DFT results

skutterudite Co2Ge3S3 in R-3 was studied in r²SCAN, where its hole mass (in the ab plane) equals 0.31 m_e and its hole mass (along c) equals 0.28 m_e.